Calculated properties

rhombohedral Sb(0001)/rhombohedral Fe2O3(0001) interface by r2SCAN+rVV10 with HSE06 band edges (remark: this method failed a lab check: a barrier's change between two metals on one substrate) -> ΦBn 1.58 eV, ΦBp 1.86 eV
cubic TiC(100)/trigonal Ge2Sb2Te5(0001) interface by r2SCAN+rVV10 with HSE06 band edges (remark: this method failed a lab check: a barrier's change between two metals on one substrate) -> ΦBn 0.16 eV, ΦBp 0.17 eV
rhombohedral Pt3Te4(0001)/trigonal Te(10-10) interface by r2SCAN+rVV10 with HSE06 band edges (remark: this method failed a lab check: a barrier's change between two metals on one substrate) -> ΦBn 0.40 eV, ΦBp 0.01 eV
tetragonal Hf3Te2(001)/trigonal HfS2(0001) interface by r2SCAN+rVV10 with HSE06 band edges (remark: this method failed a lab check: a barrier's change between two metals on one substrate) -> ΦBn 0.246 eV, ΦBp 1.60 eV
cubic LaSe(100)/cubic SiGe(110) interface by r2SCAN+rVV10 with HSE06 band edges (remark: this method failed a lab check: a barrier's change between two metals on one substrate) -> ΦBn 1.01 eV, ΦBp 0.00 eV
film of Cu(111) on monoclinic tungsten trioxide-structured WO3(−101) by r2SCAN+rVV10 with HSE06 band edges -> ΦBn 0.02 eV
SiGe(001) with a Co2Si overlayer by r2SCAN with HSE06 band edges -> ΦBn 0.63 eV, ΦBp 0.40 eV
β-W(100)/cubic RbI(100) interface by r2SCAN+rVV10 with HSE06 band edges (remark: this method failed a lab check: a barrier's change between two metals on one substrate) -> ΦBn 1.57 eV, ΦBp 3.03 eV